Computed values

Crystal & Symmetry & Method & Result \\
\hline
Zr$_3$Mn$_2$Si$_3$ & Cmcm & r²SCAN & energy above the convex hull 44 meV atom⁻¹; E$_{coh}$ 5.47 eV/atom; DOS at E$_F$ 0.35 per eV per atom; γ$_{bare}$ 6.64 mJ/(mol K²); ρ 5.83 g cm⁻³ \\
MgHfZr$_2$N$_4$ & P2/m & r²SCAN & energy above the convex hull 35 meV atom⁻¹; E$_{coh}$ 6.61 eV/atom; DOS at E$_F$ 0.22 per eV per atom; γ$_{bare}$ 4.16 mJ/(mol K²); ρ 7.91 g cm⁻³; formation energy per atom including spin-orbit coupling -1.783 eV/atom \\
Ru$_4$Rh$_4$Pt & I4/mmm & r²SCAN & energy above the convex hull 9 meV atom⁻¹; E$_{coh}$ 5.86 eV/atom; DOS at E$_F$ 0.93 per eV per atom; γ$_{bare}$ 19.71 mJ/(mol K²); ρ 13.52 g cm⁻³; formation energy per atom including spin-orbit coupling -0.013 eV/atom \\
Pd$_2$CrSe$_6$ & C2/m & r2SCAN+rVV10 & energy above the convex hull 44 meV atom⁻¹; E$_{coh}$ 3.61 eV/atom; DOS at E$_F$ 0.27 per eV per atom; γ$_{bare}$ 5.67 mJ/(mol K²); ρ 6.34 g cm⁻³ \\
MgCo$_2$Ga & P4/mmm & r²SCAN & energy above the convex hull 161 meV atom⁻¹; E$_{coh}$ 3.49 eV/atom; DOS at E$_F$ 0.45 per eV per atom; γ$_{bare}$ 4.20 mJ/(mol K²); ρ 6.72 g cm⁻³ \\
La$_2$Ga$_2$Ge & C2/m & r²SCAN & energy above the convex hull 92 meV atom⁻¹; E$_{coh}$ 4.27 eV/atom; DOS at E$_F$ 0.55 per eV per atom; γ$_{bare}$ 6.45 mJ/(mol K²); ρ 6.41 g cm⁻³ \\
Sr2Ir3PdSn4 & P-4m2 & r²SCAN & energy above the convex hull 12 meV atom⁻¹; E$_{coh}$ 4.79 eV/atom; DOS at E$_F$ 0.66 per eV per atom; γ$_{bare}$ 15.5 mJ/(mol K²); ρ 9.80 g cm⁻³; formation energy per atom including spin-orbit coupling -0.561 eV/atom \\
TiPd$_5$Al$_4$ & P4/mmm & r²SCAN & energy above the convex hull 36 meV atom⁻¹; E$_{coh}$ 4.78 eV/atom; DOS at E$_F$ 0.45 per eV per atom; γ$_{bare}$ 10.5 mJ/(mol K²); ρ 7.88 g cm⁻³ \\
Y$_3$Cu$_9$Zn$_2$ & Immm & r²SCAN & energy above the convex hull 33 meV atom⁻¹; E$_{coh}$ 3.82 eV/atom; DOS at E$_F$ 0.52 per eV per atom; γ$_{bare}$ 17.4 mJ/(mol K²); ρ 7.28 g cm⁻³ \\
Ta$_4$Pd$_3$Se$_{12}$ & C2/m & r2SCAN+rVV10 & energy above the convex hull 29 meV atom⁻¹; E$_{coh}$ 4.91 eV/atom; DOS at E$_F$ 0.36 per eV per atom; γ$_{bare}$ 16.0 mJ/(mol K²); ρ 7.83 g cm⁻³; formation energy per atom including spin-orbit coupling -0.743 eV/atom \\
Cu$_4$AuZn & P6/mmm & r²SCAN & energy above the convex hull 54 meV atom⁻¹; E$_{coh}$ 3.44 eV/atom; DOS at E$_F$ 0.28 per eV per atom; γ$_{bare}$ 4.02 mJ/(mol K²); ρ 11.06 g cm⁻³; formation energy per atom including spin-orbit coupling -0.037 eV/atom \\
Yb$_2$Ga & Pnma & r²SCAN & energy above the convex hull 0.0 meV atom⁻¹; E$_{coh}$ 2.78 eV/atom; DOS at E$_F$ 1.62 per eV per atom; γ$_{bare}$ 11.43 mJ/(mol K²); ρ 8.88 g cm⁻³; formation energy per atom including spin-orbit coupling -0.505 eV/atom \\
La$_7$Ru$_2$Sn$_2$ & Imm2 & r²SCAN & energy above the convex hull 105 meV atom⁻¹; E$_{coh}$ 4.74 eV/atom; DOS at E$_F$ 0.91 per eV per atom; γ$_{bare}$ 23.5 mJ/(mol K²); ρ 6.91 g cm⁻³; formation energy per atom including spin-orbit coupling -0.501 eV/atom \\
Ca$_3$ZnGa & Cmcm & r²SCAN & energy above the convex hull 31 meV atom⁻¹; E$_{coh}$ 2.43 eV/atom; DOS at E$_F$ 0.58 per eV per atom; γ$_{bare}$ 6.85 mJ/(mol K²); ρ 3.05 g cm⁻³ \\
Ti7S12 & P-1 & r²SCAN & energy above the convex hull 0.0 meV atom⁻¹; E$_{coh}$ 5.17 eV/atom; DOS at E$_F$ 0.44 per eV per atom; γ$_{bare}$ 19.8 mJ/(mol K²); ρ 3.39 g cm⁻³ \\
YTi6Sn4 & R-3m & r²SCAN & energy above the convex hull 0.0 meV atom⁻¹; E$_{coh}$ 4.61 eV/atom; DOS at E$_F$ 0.63 per eV per atom; γ$_{bare}$ 16.4 mJ/(mol K²); ρ 6.34 g cm⁻³; formation energy per atom including spin-orbit coupling -0.499 eV/atom \\